compound	space group	case	theory	remark	result
strontium platinum germanide (SrPtGe3)	I4mm	-	DFT-r2SCAN	-	superconducting energy gap 0.073 meV; superconducting London penetration depth 50 nm; coherence length ξ 1600 nm; phonon-enhanced Sommerfeld coefficient 4.9 mJ/(K² mol of formula units); Fermi-level density of states g(EF) summed over spin 0.29 per eV per atom; Drude plasma frequency 4.8 eV
Pd (001) on β-YF3-structured YF3 (010)	-	-	r2SCAN+rVV10 with HSE06 band edges	-	φBn 4.20 eV
silver gallium telluride (AgGaTe2)	R3m	Sb at the Te position (next to 1 Ag and 3 Ga), 1 out of 14	r2SCAN-L	-	density of states within about 0.4 eV of the Fermi energy 0.229 states/eV per atom
CuBS0.219Se1.781	I-42d	random alloy	DFT-HSE06	-	calculated band gap including spin-orbit coupling 2.36 eV; calculated bowing constant of the band gap 0.50 eV
Ti2Nb3Pd	P-1	-	DFT-r2SCAN	metallic, and in good metals electrons carry most of the heat	Pugh's ratio B/G 3.22; longitudinal wave velocity 5.22 km/s; transverse speed of sound 2.45 km/s; Debye-averaged speed of sound 2.76 km/s; Debye temperature θD 320 K; theoretical minimum κL 0.85 W/(m·K)
Na2HgO2	I4/mmm	-	DFT-r2SCAN	-	constant-volume specific heat capacity at 298 K 0.388 J/(g K)
ordered Hg0.6Zn0.4Te	R3m	(11-20)-oriented surface, 4.5 Å thick film	DFT-HSE06	-	average nearest-neighbour interatomic distance 2.657 Å; geometric slab thickness excluding atomic radii 2.923 Å; shortest interatomic contact 2.581 Å
2H-WSe2	-	defect pair of the W vacancy and Cl at the Se position	DFT-r2SCAN	at or just beyond a band edge in HSE06	(+/0) charge transition level above the VBM -0.12 eV
Tl2PO3	Pbca	-	DFT-r2SCAN	-	conduction-band density-of-states effective mass 1.7 mₑ; electron effective density of states (Nc) at 300 K 5.8e+19 per cm³; splitting between the lowest and second-lowest conduction bands 0.00 eV; hole effective mass 1.9 mₑ; hole DOS mass mdh 3.3 mₑ; effective density of states in the valence band at 300 K 1.5e+20 per cm³
intermetallic Sr2ZnIn	Fm-3m	-	DFT-r2SCAN	-	ε2 at 0.5 eV excluding the intraband (Drude) term 31; ε2 at 0.75 eV excluding the intraband (Drude) term 24; ε2 at 1 eV excluding the intraband (Drude) term 16; ε2 at 1.25 eV excluding the intraband (Drude) term 17; ε2 at 1.5 eV excluding the intraband (Drude) term 13; ε2 at 2 eV excluding the intraband (Drude) term 14
Zr69W19B7P5 metallic glass	-	-	DFT-r2SCAN	a learned potential made the glass	harmonic cV at 100 K 0.165 J/(g K); harmonic cV at 150 K 0.199 J/(g K); harmonic cV at 200 K 0.217 J/(g K); harmonic cV at 250 K 0.226 J/(g K); harmonic cV at 300 K 0.232 J/(g K); harmonic cV at 400 K 0.239 J/(g K)
copper iron aluminum oxide (CuFeAlO4)	P2_1	-	r2SCAN+U and HSE06	signs depend on the cell's orientation	piezoelectric constant e34 0.05 C m⁻²; piezoelectric constant e36 0.03 C m⁻²
indium titanium fluoride (In2TiF6)	P-3m1	+0.8% uniaxial deformation along [1-100]	DFT-HSE06	-	average volume per atom 16.9 Å3/atom
C12H8Br2N4Ni	P-1	-	r2SCAN+rVV10	-	a-axis hole effective mass 0.39 mₑ
Ta3AlB8	P6/mmm	neutral O interstitial, 48-atom cell	DFT-r2SCAN	-	displacement d_max of the most displaced host atom 0.239 Å
cesium scandium sulfide (CsScS2)	R3m	(11-20)-oriented surface, 9.6 Å thick film	DFT-PBEsol	-	surface ionization potential 3.88 eV